Computed values

With PBEsol, fully quasi-harmonic, we obtain for hexagonal GdScBe2Si2 in P-6m2, No. 187 a fully quasi-harmonic average linear thermal expansivity at 300 K using the PBEsol functional of 9.3 ppm/K.
Calculations on YNiAl2 in Cmcm with DFT (PBEsol) yield a fully quasi-harmonic average linear thermal expansivity at 300 K using the PBEsol functional of 10.1 ppm/K and a fraction of the positive thermal expansion canceled by negative-Grüneisen modes at 300 K (PBEsol) of 0.0 %.
Calculations on filled skutterudite EuRu4P12 with DFT (PBEsol) yield a fully quasi-harmonic average linear thermal expansivity at 300 K using the PBEsol functional of 6.7 ppm/K and a fraction of the positive thermal expansion canceled by negative-Grüneisen modes at 300 K (PBEsol) of 0.0 %.
Calculations on orthorhombic HfZr in Pnma, No. 62 with PBEsol, fully quasi-harmonic yield a fully quasi-harmonic average linear thermal expansivity at 300 K using the PBEsol functional of 6.7 ppm/K.
With PBEsol, fully quasi-harmonic, we obtain for monoclinic Cu2B2SeS3 in C2, No. 5 a fully quasi-harmonic average linear thermal expansivity at 300 K using the PBEsol functional of 8.1 ppm/K.
With PBEsol, fully quasi-harmonic, we obtain for tetragonal CaLaAlO4 in I4mm, No. 107 a fully quasi-harmonic average linear thermal expansivity at 300 K using the PBEsol functional of 12.9 ppm/K.
With DFT (PBEsol), we obtain for orthorhombic LaB2C4 in Cmmm, No. 65 a fully quasi-harmonic average linear thermal expansivity at 300 K using the PBEsol functional of 4.1 ppm/K and a fraction of the positive thermal expansion canceled by negative-Grüneisen modes at 300 K (PBEsol) of 6 %.